Computed values

Task: estimate the r²SCAN result for Ti2W [P21/m, no. 11].
Answer: unit-cell volume (Z = 2) 99.29 Å³